Simulation summary

| Crystal | Symmetry | System | Method | Result |
|---|---|---|---|---|
| ordered Sn$_{0.75}$Ge$_{0.25}$Te | P2/c, #13 | +3% axial strain in the [001] direction | GGA-PBEsol | reflectance at 589 nm 76.40 %; refractive index at 589 nm 2.807; extinction coefficient at 589 nm 5.751; refractive index at 193 nm 1.423; extinction coefficient at 193 nm 2.172 |
| Ru$_{7}$Pt | P4/mmm, #123 | - | OFR2 | reflectance at 589 nm 75.62 %; extinction coefficient at 589 nm 6.112; refractive index at 193 nm 0.758; extinction coefficient at 193 nm 2.312 |
| D019 Ti3Sn | P63/mmc | - | BEEF-vdW | reflectance at 589 nm 53.49 %; refractive index at 589 nm 3.144; extinction coefficient at 589 nm 3.141; refractive index at 193 nm 1.236; extinction coefficient at 193 nm 2.366 |
| HfTaSi$_{2}$C$_{4}$ | P3m1, #156 | - | r2SCAN-L | reflectance at 589 nm 29.42 %; refractive index at 589 nm 3.122; extinction coefficient at 589 nm 0.839; refractive index at 193 nm 2.470; extinction coefficient at 193 nm 2.333 |